Calculated properties

Be₂RhTi (Fm-3m, No. 225); r2SCAN; magnetic moment per formula unit: 0.00 μB
Cs₂CuSb₂Y (P-4m2, No. 115); r2SCAN; magnetic moment: 0.00 μB per formula unit
Al₂Ce (Fd-3m, No. 227); LAK (remark: in its own antiferromagnetic order); magnetic moment: 0.00 μB per formula unit
CuLi₂P (P6₃/mmc, No. 194); r2SCAN; net moment: 0.00 μB per formula unit
H₄TaV₃ (C2/m, No. 12); r2SCAN; total spin moment: 0.00 μB/formula unit
LiO₉P₃Pb (P-1, No. 2); HSE06; total magnetic moment: 0.00 μB/formula unit
RbSc3S4 (P63/mmc); r²SCAN+rVV10; net magnetic moment: 0.00 μB/formula unit
F₁₀Mg₂MnV (P2₁/c, No. 14); r2SCAN; magnetic moment: 0.00 μB/formula unit
CsTaCl6 (R-3); r²SCAN+rVV10; magnetic moment per formula unit: 0.00 μB
Fe₆Ge₂ScSn₂ (R-3m, No. 166); r2SCAN; magnetic moment per formula unit: 0.00 μB
CoIr2Te3I3 (P42/mmc); r2SCAN; magnetic moment: 0.00 μB per formula unit
As₂CuInLi₂ (I-42d, No. 122); r²SCAN+rVV10; total magnetic moment: 0.00 μB per formula unit
Fe₅Ge₄Na₄O₂₄Si₃ (P1, No. 1); r²SCAN+U; net magnetic moment: 6.0 μB per formula unit
GaMn₁₃Pd₇ (C2, No. 5); r2SCAN (remark: the magnetic order is undecided); total spin moment: 3.72 μB per formula unit
AlBaC (R-3m, No. 166); r²SCAN+rVV10; net magnetic moment per formula unit: 0.00 μB
SeTeV (C2/m, No. 12); BEEF-vdW (remark: other calculations of this phase find no net moment); total magnetic moment per formula unit: 0.82 μB
NbO2 (Pnma); r2SCAN; total spin moment per formula unit: 1.00 μB
BPt₃ (P6₃/mcm, No. 193); r2SCAN; magnetic moment: 0.00 μB/formula unit
Ni14GaSi (P4/mmm); r2SCAN; total magnetic moment: 8.04 μB/formula unit
BrTi (P-3m1, No. 164); rev-vdW-DF2; magnetic moment per formula unit: 0.00 μB
IrO₅Ru₂ (P4/m, No. 83); r2SCAN; net moment: 0.53 μB per formula unit
AlF₆Tl (R-3, No. 148); r²SCAN+rVV10; net moment: 0.00 μB per formula unit
K₂NbO₆Sb (Fm-3m, No. 225); PBE; net moment: 0.00 μB per formula unit
Re₄S₃Se₃Te₂ (P3m1, No. 156); rev-vdW-DF2; total magnetic moment per formula unit: 0.38 μB
O₅V₂ (P4/nmm, No. 129); r²SCAN+U; total magnetic moment: 0.00 μB per formula unit
BiAsO4 (P21/c); HSE06; magnetic moment: 0.00 μB/formula unit
A15 GaV₃ (Pm-3n, No. 223); r²SCAN0 (remark: in its own antiferromagnetic order); net magnetic moment: 0.00 μB/formula unit
CoFeNbSi (F-43m, No. 216); r2SCAN (remark: another spin order may be lower); net magnetic moment: 2.00 μB/formula unit
Ag₈V (I4/mmm, No. 139); WC (remark: another spin order may be lower); magnetic moment: 3.41 μB/formula unit
Fe₂Ir₉Rh (P4/mmm, No. 123); r2SCAN; net magnetic moment: 0.00 μB per formula unit
Cu₄NiZn (Cmmm, No. 65); r2SCAN; total magnetic moment: 0.00 μB/formula unit
Cs₂CuF₆K (Fm-3m, No. 225); r2SCAN; magnetic moment per formula unit: 0.00 μB